Computed values

ThTe3 (thorium tritelluride) (space group P2_1/m), for T = 600 K / r²SCAN+rVV10 / lattice contribution to the thermal conductivity along a within one grain of size 100 nm: 0.84 W m-1 K-1 / κL ∥ b (within one 100 nm grain): 1.0 W m-1 K-1 / lattice thermal conductivity κL of an individual 100 nm crystallite along the c axis: 0.20 W m-1 K-1